Within r²SCAN, MgNiZn (space group #74) is found to have a total EPC strength λ of 0.213 and an average distance an electron travels between collisions at room temperature of 15.55 nm. Within r²SCAN, NbW2 (space group #65) (in the unit cell of W2Mo) is found to have a total EPC strength λ of 0.200 and an average distance an electron travels between collisions at room temperature of 24.03 nm. TiW (space group #25) was studied in GGA-PBEsol, where its total EPC strength λ equals 0.591 and its average distance an electron travels between collisions at room temperature equals 2.140 nm. Within GGA-PBEsol, TaW (space group #25) is found to have a total EPC strength λ of 0.892 and an average distance an electron travels between collisions at room temperature of 2.089 nm. Ta2AsP (space group Imm2) was studied in GGA-PBEsol (remark: doubtful), where its total EPC strength λ equals 0.047 and its average distance an electron travels between collisions at room temperature equals 46.87 nm. RhRu7 (space group #35) was studied in r²SCAN, where its total EPC strength λ equals 0.472 and its average distance an electron travels between collisions at room temperature equals 6.647 nm.